Simulation summary

compound & symmetry & system & functional & remark & result \\
\hline
europium iron arsenide & I4/mmm, no. 139 & - & r2SCAN & - & C11 128 GPa; C12 36.8 GPa; C13 41.0 GPa; C33 77.9 GPa; C44 28.1 GPa; C66 48.5 GPa \\
cubic Ti$_{3}$AlC(100) deposited on cubic ZnS(110) & - & - & r2SCAN+rVV10 with HSE06 band edges & this method failed a lab check: a barrier's change between two metals on one substrate & Φ$_{Bn}$ 0.836 eV; Φ$_{Bp}$ 2.57 eV \\
MnFe$_{2}$Sb$_{2}$P$_{6}$O$_{24}$ & R$\bar{3}$, no. 148 & - & r2SCAN+U & - & Sb 5p electron count per atom (filled states) 1.1; occupied Sb 5p band center relative to the valence band maximum -7.18 eV; P 3p electron count per atom (filled states) 1.0; occupied P 3p band center relative to the valence band maximum -5.42 eV; O 2p electron count per atom (filled states) 5.1; occupied O 2p band center relative to the valence band maximum -3.13 eV \\
cubic Cu(100) deposited on rhombohedral B$_{6}$P(10$\bar{1}$1), fit 2 & - & - & r2SCAN+rVV10 with HSE06 band edges & this method failed a lab check: a barrier's change between two metals on one substrate & Φ$_{Bn}$ 1.57 eV; Φ$_{Bp}$ 1.63 eV \\
AgCeGe & P6$_{3}$mc, no. 186 & - & r2SCAN & - & electron eff. mass (ab plane) 0.83 m₀; effective electron mass in the c direction 0.90 m₀ \\
LiTiSe2 & R-3m & on the lattice of LiCrSe2 & HSE06 & - & magnetic moment 0.2 μB/atom \\
RhNiLaSbP & P4/nmm, no. 129 & - & r2SCAN & - & principal EFG component V$_{zz}$ at the La site -1.97 ×10²¹ V/m²; asymmetry parameter η of the La EFG tensor 0.00; size of the La NMR quadrupolar coupling C$_{Q}$ 9.80 MHz; highest NQR transition frequency for La 2.10 MHz; principal EFG component V$_{zz}$ at the Ni site -0.63 ×10²¹ V/m²; asymmetry parameter η of the Ni EFG tensor 0.00 \\
Ir$_{6}$Cr$_{5}$W & P2/m, no. 10 & - & r2SCAN & - & ΔE$_{f}$ -0.3 eV/atom \\